DFT results

Al₃GaN₄ (Amm2), -1% biaxial strain parallel to (001) by HSE06+BSE => n(589 nm) with excitonic effects 2.317